Calculated properties

Crystal & Space group & Functional & Result \\
\hline
Ba3Pt7Ag2 & R-3m & r2SCAN & worst-axis resistivity scaling figure of merit ρ$_{0}$ × λ 45.1 ×10⁻¹⁶ Ω m² \\
ordered Hg$_{0.2}$Cd$_{0.8}$O & I4/m & r2SCAN & worst-axis resistivity scaling figure of merit ρ$_{0}$ × λ 321 ×10⁻¹⁶ Ω m² \\
Cu$_{2}$Zn$_{7}$ & P$\bar{3}$1m & r2SCAN & worst-axis resistivity scaling figure of merit ρ$_{0}$ × λ 9.38 ×10⁻¹⁶ Ω m² \\
Sc$_{3}$Ni$_{2}$Cu & P4/mmm & r2SCAN & worst-axis resistivity scaling figure of merit ρ$_{0}$ × λ 11.2 ×10⁻¹⁶ Ω m² \\
Pt$_{2}$TiGa & Pmmn & r2SCAN & worst-axis resistivity scaling figure of merit ρ$_{0}$ × λ 18.7 ×10⁻¹⁶ Ω m² \\
YFe$_{2}$Al$_{3}$ & Cmcm & r2SCAN & worst-axis resistivity scaling figure of merit ρ$_{0}$ × λ 25.7 ×10⁻¹⁶ Ω m²; transport spin polarization P$_{t}$ 41 % \\
Ba5PtAg2O & Cmc21 & r2SCAN & worst-axis resistivity scaling figure of merit ρ$_{0}$ × λ 60.1 ×10⁻¹⁶ Ω m² \\
Th3AgC & Cmcm & r2SCAN & worst-axis resistivity scaling figure of merit ρ$_{0}$ × λ 22.6 ×10⁻¹⁶ Ω m² \\
IrPdPt & P3m1 & r2SCAN & worst-axis resistivity scaling figure of merit ρ$_{0}$ × λ 5.27 ×10⁻¹⁶ Ω m² \\
Y$_{3}$Rh$_{3}$Ga & Cmcm & r2SCAN & worst-axis resistivity scaling figure of merit ρ$_{0}$ × λ 35.7 ×10⁻¹⁶ Ω m² \\
CaAuAl$_{4}$ & Cmcm & r2SCAN & worst-axis resistivity scaling figure of merit ρ$_{0}$ × λ 36.5 ×10⁻¹⁶ Ω m² \\
SrCo$_{12}$B$_{6}$ & R$\bar{3}$m & r2SCAN & worst-axis resistivity scaling figure of merit ρ$_{0}$ × λ 30.2 ×10⁻¹⁶ Ω m²; transport spin polarization P$_{t}$ 82 % \\